PBEsol+DMFT run on Ag₂CuInS₄ (space group Fmm2) finished: electronic heat capacity coefficient γ = 16.632 mJ/(mol K²)
PBEsol+DMFT run on NbMoCo₆ (space group P4/mmm) finished: electronic heat capacity coefficient γ = 58.320 mJ/(mol K²)
PBEsol+DMFT run on Ti3Ir2CoAl3 (space group P-62m) finished: electronic heat capacity coefficient γ = 20.124 mJ/(mol K²)
PBEsol+DMFT run on Sc4RhCu2Ga (space group R-3m) finished: electronic heat capacity coefficient γ = 10.448 mJ/(mol K²)
PBEsol+DMFT run on Ta2VC3 (space group P4/mmm) finished: electronic heat capacity coefficient γ = 6.846 mJ/(mol K²)
PBEsol+DMFT run on ZrV2N (space group P4/nmm), on the lattice of ZrTa2N finished: electronic heat capacity coefficient γ = 17.956 mJ/(mol K²)
PBEsol+DMFT run on trinickel silicide (Ni3Si) (space group Pm-3m) finished: electronic heat capacity coefficient γ = 7.156 mJ/(mol K²)
PBEsol+DMFT run on CoPt₄Pd (space group P4/mmm) finished: electronic heat capacity coefficient γ = 76.62 mJ/(mol K²)
PBEsol+DMFT run on IrRhZnAl (space group F-43m), -2.4% biaxial strain in the (110) plane finished: electronic heat capacity coefficient γ = 2.340 mJ/(mol K²)
PBEsol+DMFT run on Mo2GaC (space group R-3m), on the lattice of Cr2GaC finished: electronic heat capacity coefficient γ = 10.324 mJ/(mol K²)
PBEsol+DMFT run on ZrNb₂ReS₈ (space group P3m1), -0.8% biaxial strain in the (0001) plane (remark: doubtful: the k-mesh, or the interpolation on it, may be too coarse) finished: electronic heat capacity coefficient γ = 20.21 mJ/(mol K²)
PBEsol+DMFT run on TiCrP (space group P-62m), +2.4% biaxial strain in the (0001) plane, other dimensions held finished: electronic heat capacity coefficient γ = 5.073 mJ/(mol K²)